First-principles data

## RbAgGeF$_{6}$ in No. 149
r2SCAN+rVV10 results
unit-cell volume: 158.3 Å³
number of atoms in the cell: 9

## Ag$_{2}$PbP$_{2}$O$_{7}$ (silver lead pyrophosphate) in No. 2
SevenNet-l3i5 (machine-learned potential) results
unit cell volume: 358.7 Å³
number of atoms in the cell: 24